copper germanide Cu13Ge2 [C2/m, no. 12] | r²SCAN | unit cell volume (Z = 2): 357.6 Å³ | volume per atom: 11.92 Å³
BeZn2SSe2 [P3m1, no. 156] | r²SCAN | unit cell volume (Z = 1): 119.6 Å³
Mg-Ru-In compound MgRuIn [Amm2, no. 38] | vdW-DF3-opt1 | unit cell volume (12 atoms): 202.2 Å³
Li2BaCaSb2 [P-3m1] | MS0 | unit cell volume: 168.5 Å³ | number of atoms in the cell: 6
ordered Ge0.25Si0.75O2 [C2, no. 5] | rigid-ion Morse (force field) | unit cell volume: 347.7 Å³ | number of atoms in the cell: 24
Mg-Rh-Al compound MgRh2Al2 [P4/mbm, no. 127] | r²SCAN | unit cell volume: 147.4 Å³ | number of formula units Z: 2
ordered AlP0.5Sb0.5 [R3m, no. 160] | LDA | unit cell volume (hexagonal axes, 12 atoms): 287.3 Å³
NH4B3H8 [Cmcm] | r2SCAN+rVV10 | unit cell volume: 460.8 Å³ | number of formula units Z: 4
tin telluride SnTe2 [P-3m1, no. 164] | LDA | unit cell volume (3 atoms): 88.84 Å³
Pt-Pd-Al compound Pt2PdAl [P4/mbm, no. 127] | AM05 | unit cell volume (Z = 2): 115.9 Å³
Lu2Si2O7 [C2/m, no. 12] | r²SCAN | unit cell volume: 275.8 Å³ | number of formula units Z: 2
titanium oxide TiO2 [P42/nmc, no. 137] | PET-OMAD-S (machine-learned potential) | unit cell volume (6 atoms): 57.82 Å³ | volume per atom: 9.636 Å³
Yb-Cd compound YbCd6 [I23, no. 197] | RPBE | unit cell volume (Z = 24): 4183 Å³ | volume per atom: 24.90 Å³
Ni(NH3)2Cl2 [Cm, no. 8] | r2SCAN+rVV10 | unit cell volume: 232.3 Å³ | number of formula units Z: 2 | volume per atom: 10.56 Å³
potassium platinum sulfide KPt2S3 [R-3m, no. 166] | r2SCAN+rVV10 | unit cell volume (hexagonal axes, 36 atoms): 810.7 Å³
AgGaTe2 [P-4m2] | r²SCAN | unit cell volume: 122.9 Å³ | number of atoms in the cell: 4 | volume per atom: 30.72 Å³
mercury magnesium oxide Hg2MgO3 [Cmc21, no. 36] | GGA-PBEsol | unit cell volume: 370.1 Å³ | number of formula units Z: 4
ruthenium indium boride Ru3In2B2 [Cmmm, no. 65] | TM | unit cell volume (Z = 2): 181.7 Å³
zinc tantalum oxide Zn3Ta2O8 [Cmce, no. 64] | PET-OMAD-S (machine-learned potential) | unit cell volume (Z = 4): 629.1 Å³
Ti3NiSi4 [Pm] | GGA-PBEsol | unit cell volume: 110.1 Å³ | number of atoms in the cell: 8
lead tin sulfide PbSnS2 [P4mm, no. 99] | LDA | unit cell volume (4 atoms): 93.93 Å³
CaMgLaGa [F-43m] | OFR2 | unit cell volume: 430.8 Å³ | number of formula units Z: 4 | volume per atom: 26.92 Å³
eta-AuSn4 [Ccce] | HSE12s | unit cell volume: 507.1 Å³ | number of formula units Z: 4
Mn3Al2Si3O12 [Ia-3d, no. 230] | r2SCAN+U, at 300 K with vibrations | unit cell volume: 1590 Å³ | number of formula units Z: 8
Pb2CdS2Se [P3m1, no. 156] | GGA-PBEsol | unit cell volume (Z = 1): 146.9 Å³
KLaTi2O6 [Amm2] | GGA-PBE | unit cell volume (Z = 2): 246.1 Å³
ScIn5S4 [C2/m] | r2SCAN+rVV10 | unit cell volume (Z = 8): 1974 Å³ | volume per atom: 24.67 Å³
L10 PdCd | r²SCAN | unit cell volume: 33.84 Å³ | number of atoms in the cell: 2 | volume per atom: 16.92 Å³
strontium zirconium tin oxide Sr2ZrSnO6 [Pmm2, no. 25] | r²SCAN (remark: doubtful) | unit cell volume: 138.7 Å³ | number of atoms in the cell: 10
FePt2Ni [Pmmm] | GGA-PBEsol | unit cell volume (Z = 1): 52.45 Å³
MgSbS2I [C2/m, no. 12] | GGA-PBEsol | unit cell volume (Z = 4): 487.4 Å³
iron thorium sulfide FeTh2S5 [C2/c, no. 15] | r2SCAN+rVV10 | unit cell volume (Z = 4): 682.6 Å³ | volume per atom: 21.33 Å³